Computed values

| compound | symmetry | system | theory | result |
|---|---|---|---|---|
| HgAcO$_6$I | No. 149 | +3% biaxial (10$\bar{1}$0) strain at constant perpendicular cell length | r2SCAN+rVV10 | strain energy per atom 19.08 meV/atom; average in-plane normal stress (+ tensile, − compressive) 6.138 GPa |
| Al$_2$In$_2$PAs$_3$ | No. 156 | +2.4% biaxial (10$\bar{1}$0) strain at constant perpendicular cell length | r²SCAN | strain energy per atom 14.15 meV/atom; average in-plane normal stress (+ tensile, − compressive) 3.599 GPa |
| Zn$_3$CdS$_4$ | No. 38 | biaxial ε$_∥$ = -0.8%, (001) plane | PBEsol | strain energy per atom 0.655 meV/atom; average in-plane normal stress (+ tensile, − compressive) -0.643 GPa |
| Bi$_2$MgTe$_4$ | No. 166 | shear strain of +1.2% between the [0001] and [1$\bar{1}$00] directions | rVV10 | strain energy per atom 0.335 meV/atom; shear stress σ$_s$ 0.270 GPa |
| Ga$_2$InN$_3$ | No. 119 | uniaxial strain ∥ [001]: +3%, transverse dimensions constant | r²SCAN | strain energy per atom 8.557 meV/atom; uniaxial stress (+ tensile, − compressive) 7.327 GPa |
| Pt5PbP | P4/mmm | -1.2% biaxial strain in the (110) plane | PET-OMat-S (machine-learned potential) | strain energy per atom 4.355 meV/atom; average in-plane normal stress (+ tensile, − compressive) -3.492 GPa |
| LaRhNiSnSb | P4/nmm | -3% biaxial strain in the (100) plane, other dimensions held | PET-OMat-S (machine-learned potential) | strain energy per atom 30.80 meV/atom; average in-plane normal stress (+ tensile, − compressive) -8.519 GPa |
| Ga$_3$In$_3$NP$_4$As | No. 1 | +1.5% biaxial (010) strain at constant perpendicular cell length | PBEsol | strain energy per atom 5.449 meV/atom; average in-plane normal stress (+ tensile, − compressive) 2.659 GPa |
| BiTeF | No. 186 | biaxial ε$_∥$ = +2%, (0001) plane | AM05 | strain energy per atom 4.899 meV/atom; average in-plane normal stress (+ tensile, − compressive) 1.394 GPa |
| In$_2$MgS$_4$ | No. 186 | uniaxially strained by -1% along [1$\bar{1}$00] | r2SCAN+D3(BJ) | strain energy per atom 0.431 meV/atom; uniaxial stress (+ tensile, − compressive) -0.611 GPa |
| GaCa$_2$BaO$_4$F | No. 140 | biaxial ε$_∥$ = -3%, (001) plane | PBEsol | strain energy per atom 18.16 meV/atom; average in-plane normal stress (+ tensile, − compressive) -7.270 GPa |
| 9R-BaRuO3 | R-3m | -1.6% uniaxial strain along [0001] | HSE12s+SOC | strain energy per atom 2.507 meV/atom; uniaxial stress (+ tensile, − compressive) -3.651 GPa |